Calculated properties

formula & space group & theory & bulk modulus [GPa] \\
\hline
rhombohedral MgB$_9$N & #166 & DFT-r2SCAN & 216 \\